Task: estimate the GGA-PBEsol result for Cd2ZnSe2Te (Imm2).
Answer: theoretical band gap 0.44 eV